Calculated properties

Crystal  Symmetry  Theory  Hole mass (in the ab plane) [m_e]  Hole mass (along c) [m_e]
B2SeS2  I41md, No. 109  DFT-r2SCAN  0.75  1.2